{"compound": "FeGe(OH)6", "space_group": "No. 1", "method": "revPBE", "net magnetic moment [μB per formula unit]": 4.00}
{"compound": "zincblende magnesium telluride", "method": "GGA-PBE", "net magnetisation per formula unit [μ_B]": 0.00}